Simulation summary

(210)-oriented B2Ir5Mg2Ti surface in #127, terminated by Mg over TiIr3 and, on the other side, terminated by Mg over Ir2B2 by r2SCAN → mean surface energy 2.42 J/m², mean tensile surface stress averaged over directions 1.4 N/m
F2O2Se2 in #5 by r²SCAN+rVV10 and r²SCAN → largest longitudinal e 1.67 C/m², largest longitudinal d 42.5 pC/N, largest shear d 58.6 pC/N, size of hydrostatic d 56.6 pC/N, largest longitudinal g 258 mV m/N, largest thickness coupling k2 41.1 %
defect chalcopyrite Ga2HgS4 in #82, on the r2SCAN structure by r²SCANh → calculated least direct gap 2.64 eV [expt.: smallest direct gap = 2.84 eV (thiogallate, 300 K, optical)]
MnS2Zn in #156, at 300 K by r2SCAN → cubic forces at classical thermal displacements percent of harmonic 22, four phonon percent of heat carrying phonons scattering 24, tunnelling percent of conductivity 0.00
Ba5In5Si in #187 by r2SCAN → permittivity at 633 nm (ε1) 0.29, permittivity at 633 nm (ε2) 21
P42/nmc ZrO2(100) on P-31m CaSb2O6(10-12), fit 2 by r²SCAN+rVV10 → work of separation 1.83 J/m², shortest distance across 2.02 Å, interface dipole -0.877 eV
Fe13Sn5Th4 in #127 by r2SCAN → net spin moment (with spin-orbit coupling) 33.39 μB per formula unit
AlAuSe2 in #72, vacant gold site, in the growth that favours it most by r²SCAN+rVV10 with HSE06 band edges → formation energy with Fermi level at valence band top (charge 0) 0.67 eV, formation energy with Fermi level at valence band top (charge -1) 0.74 eV